Simulation summary

HSE06 predicts that Ba(N$_3$)Cl(0 1 0) surface (space group #11) (Ba(N3)Cl-terminated, with Ba(N3)Cl beneath, from the bulk band edges) has a surface ionisation energy of 6.64 eV.
r²SCAN predicts that the (100) surface of Tl5Br4I (space group C2/m) (20.3 Å film) has a surface ionisation energy of 5.48 eV.
HSE06 predicts that Sc$_7$Cl$_{12}$(10$\bar{1}$0) surface (space group #146) (Cl-terminated, with Cl, Cl, Sc (out of ScCl), Cl, Sc, Cl, ScCl and Sc beneath, from the bulk band edges) has a surface ionisation energy of 4.61 eV.
PBEsol predicts that MgGa$_2$SiN$_4$(1 0 0) surface (space group #121) (11.4 Å thick film) has a surface ionisation energy of 5.96 eV.
HSE06 gives the (110) surface of Zn4Se3S (space group P-43m) (ending in Zn2SeS over Zn2Se2, from the bulk band edges) a surface ionisation energy of 6.34 eV.
r²SCAN gives CaY$_2$S$_4$(1 0 0) surface (space group #62) (terminated by a half-occupied layer of S, with a half-occupied layer of S, Y, Ca, Y, S, S, S, S, Y, Ca, Y and 2 S beneath, from the bulk band edges) a surface ionisation energy of 6.44 eV.
r2SCAN+U predicts that NiCrO$_4$·H$_2$O(1 1 $\bar{2}$) surface (space group #15) has a surface ionisation energy of 6.87 eV.
HSE06 gives Hf$_2$Pd$_2$InBi(1 0 1) surface (space group #122) (terminated by a half-occupied layer of Pd, with HfBi, Pd and HfIn beneath, from the bulk band edges) a surface ionisation energy of 4.09 eV.
r2SCAN+rVV10 predicts that Sn$_2$O$_3$(1 0 $\bar{1}$) surface (space group #12) (O-terminated, with SnO beneath, from the bulk band edges) has a surface ionisation energy of 5.45 eV.
r2SCAN+rVV10 gives C$_{14}$H$_{16}$N$_2$O$_8$Zn(0 1 0) surface (space group #2) (terminated by a half-occupied layer of H, with 2 H and O beneath, from the bulk band edges) a surface ionisation energy of 5.49 eV.
HSE06 gives In$_2$TeS$_4$(1 1 0) surface (space group #87) (terminated by a half-occupied layer of Te, with S beneath, from the bulk band edges) a surface ionisation energy of 6.07 eV.
HSE06 predicts that monoclinic As$_2$Se$_3$(0 1 0) surface (space group #14) (Se-terminated, with Se and As beneath, from the bulk band edges) has a surface ionisation energy of 5.71 eV.
r2SCAN+rVV10 gives Si$_2$Se$_3$S(1 0 0) surface (space group #8) (terminated by 2 Se, with 2 Si beneath, from the bulk band edges) a surface ionisation energy of 5.82 eV.
HSE06 gives HgCd$_3$Se$_4$(1 0 0) surface (space group #215) (terminated by Hg (out of HgCd), with 2 Se beneath, from the bulk band edges) a surface ionisation energy of 5.96 eV.
r²SCAN gives the (10-10) surface of YAlCO (space group P63mc) (ending in half a plane of Al2O2 over YC, from the bulk band edges) a surface ionisation energy of 3.74 eV.
HSE06 predicts that Bi$_3$InTe$_6$(1 1 0) surface (space group #36) (9.6 Å thick film) has a surface ionisation energy of 5.79 eV.
HSE06 predicts that CdBeS$_2$(1 0 0) surface (space group #26) (CdS-terminated, with BeS beneath, from the bulk band edges) has a surface ionisation energy of 6.02 eV.
HSE06 gives CsCoCl$_3$·2H$_2$O(1 0 0) surface (space group #54) (terminated by a half-occupied layer of CsCl, with H beneath, from the bulk band edges) a surface ionisation energy of 6.92 eV.
r2SCAN+U predicts that PrVO$_3$(1 1 1) surface (space group #14) (terminated by 4 O, with O beneath, from the bulk band edges) (remark: 4f levels left out) has a surface ionisation energy of 4.33 eV.
LDA gives Ga$_5$NAs$_4$(1 0 0) surface (space group #44) (7.7 Å thick film) a surface ionisation energy of 5.33 eV.
r2SCAN+rVV10 gives MgCdTe$_2$(1 1 2) surface (space group #115) (MgCdTe$_2$-terminated, with MgCdTe$_2$ beneath, from the bulk band edges) a surface ionisation energy of 5.82 eV.
r²SCAN gives scheelite-type LuVO$_4$(0 0 1) surface (terminated by 2 O, with LuV beneath, from the bulk band edges) a surface ionisation energy of 7.73 eV.
r2SCAN+rVV10 predicts that Ag$_2$Al$_2$Te$_3$Se(0 0 1) surface (space group #5) (Te-terminated, with Al beneath, from the bulk band edges) has a surface ionisation energy of 5.56 eV.
r²SCAN predicts that the (001) surface of In2GaAlSe6 (space group C2/c) (10.5 Å film) has a surface ionisation energy of 6.16 eV.